RuAl₁₄ [P4₂/mnm] | r²SCAN | mean interband ε2 from 800 to 2500 nm 117
lead zirconate titanate 50/50 (Pb₂ZrTiO₆) [R3m], Zr_Ti defect | r2SCAN with HSE06 band edges | transition level above valence band (+1/0) 0.21 eV | transition level below conduction band (+1/0) 3.67 eV
KAg₂CeCl₈ [P-1] | r2SCAN+rVV10 | formation energy -1.55 eV/atom
VWSe₂S₂ [P-6m2] | r2SCAN+rVV10 | gap slope with pressure -66.8 meV/GPa | calculated gap slope with log volume 2.48 eV | calculated least direct gap slope with log volume -0.75 eV | log moment slope with log volume 0.47 | hydrostatic bulk modulus 37.1 GPa
B1 scandium monoselenide | r²SCAN | mean Bader basin volume (Sc) 11.6 Å³ | mean Bader basin volume (Se) 29.1 Å³
Pt₉Ag₁₇Sn [R3m] | r²SCAN | bulk modulus 146 GPa
SnGe [Imm2], +3.38% [010]/[100] shear strain | GFN1-xTB (tight binding) | lowest optical phonon at the zone centre (negative if imaginary) 25.62 cm⁻¹
Li₃Nb₃Fe₂OsSn₃ [Imm2] | r²SCAN | highest zone-centre vibration of the computed cell 468.5 cm⁻¹ | energy of mixing from LiNbFeSn and LiNbOsSn in the F-43m structure 6.871 meV/atom